{"formula": "CsYCdSe3", "sg": "Cmcm", "xc": "r2SCAN and r2SCAN+rVV10", "εs": 11}
{"formula": "Cs2LiPO4", "sg": "#36", "xc": "r2SCAN meta-GGA", "εs": 7}
{"formula": "Nb2RuPdSn2", "sg": "#122", "xc": "r2SCAN meta-GGA", "εs": 35}
{"formula": "Cs2ZrF6", "sg": "P-3m1", "xc": "r2SCAN meta-GGA", "εs": 8}